Within hybrid DFT (HSE06), ScZr2NbC4 [P2/m] is found to have a calculated bandgap of 0.00 eV.